First-principles data

C2N2Te3 (Pnma, No. 62) by rVV10 → conventional cell volume 713.8 Å³, number of atoms in the cell 28, volume per atom 25.49 Å³
LiCa3Ga3 (C2/m) by DFT (r2SCAN) → conventional cell volume (28 atoms) 694.7 Å³, volume per atom 24.81 Å³
NiSnS (P213, No. 198) by DFT (r2SCAN) → conventional cell volume 203.8 Å³, number of atoms in the cell 12
InAl2GaAs2Sb2 (Pm) by DFT (LDA) → conventional cell volume (8 atoms) 211.2 Å³
CuCd (Pm-3m, No. 221) by DFT (r2SCAN) → conventional cell volume 31.29 Å³, number of atoms in the cell 2
Na2CeO3 (sodium cerate) (C2/m, No. 12) by r2SCAN+rVV10 → conventional cell volume 336.5 Å³, number of atoms in the cell 24, volume per atom 14.02 Å³
GaGe (P-3m1, No. 164) by DFT (r2SCAN) → conventional cell volume 94.80 Å³, number of atoms in the cell 4, volume per atom 23.70 Å³
AgKIn2O2 (Cm) by optB88-vdW (remark: doubtful: it relaxed to a cell whose proportions differ from the given one's by over 8%) → conventional cell volume 257.0 Å³, number of atoms in the cell 12